DFT results

r²SCAN+U+rVV10 predicts that MgV3I8 in C2/m has a TCW of 6.0 K. r2SCAN predicts that YScNi2Al4 in Amm2 has a bulk resistivity times mean free path along the axis where the product is largest of 29.5 ×10⁻¹⁶ Ω m².